Q: What does HSE06 give for Ca3MgTe4 (Cmmm)?
A: The calculated band-gap energy is 2.23 eV.

Q: What does RPA@r2SCAN give for Al3AuO6 (P-1) (remark: doubtful: it includes the strain energy of another functional's geometry)?
A: The enthalpy of formation is -2.45 eV/atom.

Q: What does HSE06 give for a (100)-oriented CoP2 surface (P21/c) (P termination above Co, from the bulk band edges)?
A: The surface electron affinity (EA) is 4.61 eV.

Q: What does r2SCAN give for Y3Ni2Ge3 (Cmcm)?
A: The unscreened plasma energy ħω_pl is 2.7 eV, the rms Fermi velocity √⟨v_F²⟩ is 0.42 ×10⁶ m/s, the spin-summed Fermi-level DOS is 0.30 per eV per atom, the electron–phonon mass-enhancement parameter λ is 0.28, the electron–phonon transport coupling constant λtr is 0.29 and the energy below which phonons contribute 50% of the transport coupling constant λtr is 15 meV.

Task: estimate the r2SCAN result for SrTi(PO4)2 (C2/m).
Answer: bulk modulus K 76 GPa

Task: estimate the r2SCAN with HSE06 band edges result for antisite titanium on the lutetium sublattice (Ti_Lu) in Lu2Ti4O11 (C2/c) (remark: further charges may be stable).
Answer: PL FWHM (300 K, hole capture, initial charge 0) 0.63 eV

Task: estimate the r2SCAN result for the (001) surface of Bi2TeO6 (Cmce) (ending in half a plane of Bi2Te over O).
Answer: surface energy σ 1.06 J/m²

Q: What does r2SCAN+rVV10 with HSE06 band edges give for CoPt(001) [P4/mmm] deposited on manganese sulfide (100) [Fm-3m] (remark: this method failed a lab check: a barrier's change between two metals on one substrate)?
A: The electron injection barrier is 0.83 eV and the hole injection barrier is 1.99 eV.

Q: What does PBEsol give for RbKTe (P4/nmm)?
A: The frequency of the lowest Γ-point optical mode (negative values denote imaginary frequencies) is 40.77 cm^-1, the direction-averaged optical dielectric constant is 3.985 and the mean long-wavelength refractive index is 1.996.

Task: estimate the PBEsol result for AgSnF6 (P-1).
Answer: crystallographic density Dx 4.66 g/cm^3 and energy relative to the most stable decomposition products -28 meV per atom

Task: estimate the HSE06 result for a substitutional chlorine impurity at the sulfur site (Cl_S) in WS2 (P-6m2) (site 2h at 1/3 2/3 0.08).
Answer: (0/+1) CTL above the VBM 1.20 eV and (0/+1) CTL below the CBM 0.49 eV

Task: estimate the r2SCAN+rVV10 with HSE06 band edges result for barium metasilicate (001) [P212121] grown on hafnium disulfide (0001) [P-3m1].
Answer: Ev(BaSiO3) - Ev(HfS2) 0.156 eV and Ec(BaSiO3) - Ec(HfS2) 4.77 eV